Computed values

Q: What does r2SCAN give for Zn2La3Si2 (No. 12)?
A: The spectral reflectance R(λ) at 450 nm is 49 %, the spectral reflectance R(λ) at 550 nm is 51 %, the spectral reflectance R(λ) at 633 nm is 51 % and the spectral reflectance R(λ) at 650 nm is 50 %.

Task: estimate the r2SCAN result for CuYSrSe2S (No. 63).
Answer: frequency of the strongest IR mode 158 cm⁻¹, intensity of the strongest IR band 409 km/mol, total infrared intensity 1699 km/mol and maximum polar LO phonon wavenumber 304 cm⁻¹

Task: estimate the r2SCAN result for sodium dihydrogen phosphate (NaH2PO4) (No. 14).
Answer: 44 component of the elastic stiffness tensor in Voigt notation 18.8 GPa, 55 component of the elastic stiffness tensor in Voigt notation 22.9 GPa, 66 component of the elastic stiffness tensor in Voigt notation 27.5 GPa, 15 component of the elastic stiffness tensor in Voigt notation 6.4 GPa, 25 component of the elastic stiffness tensor in Voigt notation -1.8 GPa and 35 component of the elastic stiffness tensor in Voigt notation 8.2 GPa

Q: What does WC give for Hf2N2Se (No. 164)?
A: The calculated Eg^dir is 1.760 eV.

Task: estimate the r2SCAN with HSE06 band edges result for a V_{Sn} center in Sn2RuNiNb2 (No. 122) (remark: further charges may be stable).
Answer: zero-phonon line for electron capture in charge state +2 0.30 eV, dFC (electron capture, initial charge state +2) 0.08 eV, vertical emission energy for radiative electron capture by the +2 state 0.23 eV and emission linewidth at 300 K for electron capture by the +2 charge state 0.15 eV

Task: estimate the r2SCAN result for Rh4TaMg3 (No. 47).
Answer: average net Bader charge per Mg atom 1.59 e, average net Bader charge per Ta atom 1.41 e and average net Bader charge per Rh atom -1.54 e

Q: What does HSE06 give for the (110) surface of NbCoGe (F-43m) (10.0 Å film)?
A: The surface ionisation energy is 4.36 eV.

Task: estimate the Boltzmann equation in r2SCAN+U result for Ni2Te3O8 (No. 15) (remark: without scattering by spins).
Answer: ratio of κph along the most conductive direction to that along the least conductive (300 K, Boltzmann equation, r²SCAN+U) 1.28, smallest principal value of the lattice thermal conductivity tensor at 300 K from the Boltzmann transport equation with r²SCAN+U 3.34 W/mK and average lattice thermal conductivity at 300 K (r2SCAN+U) 3.70 W/mK

Q: What does rev-vdW-DF2 give for PtMo2VSe8 (No. 10)?
A: The calculated energy gap is 0.00 eV.

Task: estimate the r2SCAN result for ZnAgMg (No. 71).
Answer: CIELAB lightness 87, CIELAB a* (+ red, − green) 1, CIELAB b* -3 and CIE 1976 a,b chroma 3

Q: What does r2SCAN give for HfMgF6 (No. 225) (remark: has imaginary modes)?
A: The maximum polar LO phonon wavenumber is 646 cm⁻¹.

Q: What does DD-PBE0 give for Se2S (No. 4)?
A: The calculated Eg^dir is 2.648 eV.

Task: estimate the r2SCAN+rVV10 result for Bi4SrS7 (No. 8) (remark: has imaginary modes).
Answer: minimum phonon frequency (negative if imaginary) -14 cm⁻¹, ω_max 297 cm⁻¹ and highest LO phonon frequency at Γ 297 cm⁻¹

Q: What does r2SCAN+rVV10 give for ordered PdTe0.5Se1.5 (No. 12)?
A: The 4p orbital population per Se atom (occupied states) is 4.3 and the DOS-weighted average of E − EF over occupied Se 4p states is -3.52 eV.

Q: What does r2SCAN+rVV10 with HSE06 band edges give for an orthorhombic BaNb2O6(021)/tetragonal AlInP2(100) [zincblende (110)] junction?
A: The barrier height for holes going from the film to the substrate is -3.80 eV and the barrier height for electrons going from the substrate to the film is -1.64 eV.

Task: estimate the r2SCAN result for the (110) face of cadmium sulfate (CdSO4) (No. 63) (top layer a half layer of Cd, then O, from the bulk band edges).
Answer: E_vac − E_CBM 3.34 eV

Q: What does r2SCAN+rVV10 with HSE06 band edges give for a bcc Nb(110)/tetragonal Cu2HgSiTe4(001) Schottky contact (remark: this method failed a lab check: a barrier's change between two metals on one substrate)?
A: The Schottky barrier Φn is 0.471 eV and the Schottky barrier Φp is 0.222 eV.

Q: What does HSE06 give for SnErCsI6 (No. 149) (remark: 4f levels left out)?
A: The calculated energy gap is 3.51 eV.

Task: estimate the PBEsol result for ZnLu2Ge2 (No. 71) (at the lattice parameters of Lu2ZnSi2).
Answer: average DOS within approximately ±0.2 eV of the Fermi level 0.589 states/eV per atom, GH 64.91 GPa, polycrystalline Young's modulus (Hill) 163.4 GPa, ν (Hill average) 0.258, longitudinal wave velocity of the polycrystalline aggregate 4.426 km s⁻¹ and shear sound speed (polycrystalline) 2.527 km s⁻¹

Q: What does r2SCAN give for Th2Pd2In (P4/mbm)?
A: The optical dielectric constant (real part, 633 nm) is -1.7 and the imaginary part of the dielectric function at 633 nm is 19.

Task: estimate the r2SCAN+U result for IrCuBi2O8 (No. 65).
Answer: ΔHf -0.94 eV per atom

Q: What does r2SCAN give for Li5Sn2 (R-3m)?
A: The interband imaginary permittivity ε″ at 0.5 eV is 10, the interband imaginary permittivity ε″ at 0.75 eV is 7.8, the interband imaginary permittivity ε″ at 1 eV is 9.1, the interband imaginary permittivity ε″ at 1.25 eV is 9.2, the interband imaginary permittivity ε″ at 1.5 eV is 10 and the interband imaginary permittivity ε″ at 2 eV is 12.

Task: estimate the r2SCAN+rVV10 result for a S_{Te} center (site 4 of 4) in VMo3Se4Te4 (No. 156) (8.33% S substitution).
Answer: unit cell dimension a 3.415 angstrom, c-axis lattice parameter 27.05 angstrom, average bond length at the dopant site (3 nearest neighbors) 2.410 angstrom and atomic volume change ΔΩ/Ω0 -1.100 %

Task: estimate the r2SCAN result for HfCrZn11 (C2/m).
Answer: closest Zn–Zn contact distance 2.52 angstrom, NN Cr–Zn separation 2.56 angstrom and NN Hf–Zn separation 3.01 angstrom

Task: estimate the r2SCAN result for Cu2Na3SbO6 (No. 12).
Answer: shear elastic modulus 59.5 GPa, Young's modulus of elasticity 148 GPa, negative ratio of transverse to axial strain 0.24, density 5.09 g/cc, bulk modulus of elasticity 86.6 GPa and A^U 0.94

Q: What does r2SCAN give for the (31-1) face of HfCu2Ba2S5 (No. 12)?
A: The surface energy per unit area is 0.36 J/m^2.

Task: estimate the r2SCAN result for Nb5Cu (P4/mmm).
Answer: width of the photon-energy range with hyperbolic dispersion 0.00 eV and mean interband ε″ (800–2500 nm) 58

Q: What does PBEsol give for Ni23P6 (No. 225)?
A: The ΔHf is -0.33 eV per atom.

Q: What does r2SCAN+rVV10 give for CeLaH2Br4 (No. 187)?
A: The density is 4.99 g/cc.

Task: estimate the r2SCAN with HSE06 band edges result for Si vacancy in BeZnSi2As4 (I-4) (site 2b at 0 0 0.5, in the growth that favours it most) (remark: further charges may be stable).
Answer: formation energy E_f of the defect with charge -4 for a Fermi level at the top of the valence band 7.84 eV

Task: estimate the r2SCAN result for Ba3Cu2Fe2O5Se2 (I4/mmm).
Answer: B/G ratio 1.98, longitudinal wave speed cL 4.92 km s⁻¹, shear-wave speed cs 2.70 km s⁻¹, mean acoustic wave velocity 3.01 km s⁻¹, Debye temperature 352 K and minimum phonon thermal conductivity 0.89 W/mK

Task: estimate the r2SCAN result for ZnPdCa (No. 12).
Answer: ΔHf -0.60 eV per atom